r²SCAN run on MoMnIr6 (space group P-6m2) finished: magnetic moment = 0.00 μB/formula unit
r2SCAN+rVV10 run on Ti2AsTe2 (space group R-3m, rhombohedral) finished: total spin moment per formula unit = 0.00 μB
r²SCAN run on KYMo2O8 (space group P422, tetragonal) finished: total magnetic moment = 0.00 μB/formula unit
r²SCAN run on LuMnOTe2 (space group C2/m) (remark: another spin order may be lower) finished: magnetic moment = 4.10 μB per formula unit
GGA-PBEsol run on Hf4CN (space group I4_1md, tetragonal) finished: total magnetic moment per formula unit = 0.00 μB
r2SCAN+rVV10 run on RhSnS (space group P2_1/c, monoclinic) finished: net moment per formula unit = 0.00 μB
r2SCAN+rVV10 run on Na6CrFeSi2C2O14 (space group Pm) (remark: not the ground state) finished: magnetic moment = 8.00 μB/formula unit
r²SCAN run on TiV2W (space group F-43m) finished: net magnetic moment = 0.00 μB/formula unit
r²SCAN run on KZnAs (space group P4/nmm, tetragonal) finished: net moment = 0.00 μB/formula unit
r²SCAN run on LaZr5N8 (space group P2_1/m, monoclinic) (remark: the magnetic order is undecided) finished: magnetic moment = 0.77 μB per formula unit
r2SCAN+U run on Zn2Fe3RhO8 (space group R-3m, rhombohedral) finished: net moment = 0.00 μB/formula unit
r²SCAN run on FeNbTe2 (space group P3m1, trigonal) finished: total magnetic moment = 0.00 μB per formula unit